Computed values

According to PET-OMat-S (machine-learned potential), zinc blende tin monocarbide (space group F-43m, No. 216) has a volume of the conventional unit cell of 131.3 Å³ and a number of formula units Z of 4.

According to PET-MAD-S 1.6 (machine-learned potential), Pt10PbGe (space group Pmmm) has a volume of the conventional unit cell (12 atoms) of 191.3 Å³.

According to PET-MAD-S 1.6 (machine-learned potential), Ga₂AlAs₂Sb (space group Imm2, No. 44) has a volume of the conventional unit cell of 298.4 Å³ and a number of formula units Z of 2.

At the r²SCANh level, Li2ZnO2 (space group P42/nmc) shows a volume of the conventional unit cell of 95.10 Å³, a number of formula units Z of 2 and a volume per atom of 9.510 Å³.

According to PBEsol, NaAuH₂O₂ (space group Pm, No. 6) has a volume of the conventional unit cell of 64.55 Å³ and a number of formula units Z of 1.

At the HSE06+D3(BJ) level, Au4S4I3Br (space group P1) shows a volume of the conventional unit cell (12 atoms) of 311.5 Å³ and a volume per atom of 25.96 Å³.

According to PBEsol, YAl₅As₅Se (space group P1, No. 1) has a volume of the conventional unit cell (12 atoms) of 231.0 Å³.

According to r²SCAN, BaCa₃Pd (space group Pm-3m, No. 221) has a volume of the conventional unit cell (5 atoms) of 195.5 Å³.

According to PET-MAD-S 1.6 (machine-learned potential), Ba₃Sn₅ (space group Cmcm, No. 63) has a volume of the conventional unit cell of 1137 Å³ and a number of atoms in the cell of 32.